DFT results

At the r²SCAN level, hawleyite (CdS) shows a Fröhlich coupling constant αh of 1.2 and a Fröhlich α for electrons of 0.55. At the r²SCAN level, alpha-CdP₂ shows a Fröhlich coupling constant αh of 0.39 and a Fröhlich α for electrons of 0.36. At the r²SCAN level, BiRuS in No. 14 shows a Fröhlich coupling constant αh of 0.23 and a Fröhlich α for electrons of 0.22. At the r²SCAN level, Y₂(CN₂)₃ in No. 12 shows a Fröhlich coupling constant αh of 3.9 and a Fröhlich α for electrons of 2.9.